First-principles data

Within r²SCAN, the Ni-Ir-Pd-Al compound Ni$_{2}$IrPdAl$_{4}$ [R$\bar{3}$m, no. 166] is found to have a worst-axis ρ$_{0λ}$ of 16.3 ×10⁻¹⁶ Ω m².

the Hf-Ni-Sn compound HfNi$_{4}$Sn [F$\bar{4}$3m, no. 216] was studied in r²SCAN, where its magnetization equals 0.060 T and its spin polarization P at the Fermi energy equals 28 %.

Within r²SCAN, the rhenium ruthenium boride Re$_{5}$RuB$_{12}$ [P$\bar{6}$2m, no. 189] is found to have a crystallographic density D$_{x}$ of 11.87 g/cc, an energy above the convex hull of competing phases of -3 meV/atom, an E$_{coh}$ per atom of 7.01 eV/atom and a density of states at the Fermi energy of 0.15 per eV per atom.

Cu on Ca's site in CaO3 [Aea2] was studied in the study of a defect (r2SCAN, against HSE06's band edges), where its formation energy of the defect with the Fermi level at mid-gap, under growth conditions that favour it equals 1.00 eV and its formation energy of the defect on its preferred site (Fermi level at midgap, most favourable chemical potentials) equals 1.00 eV.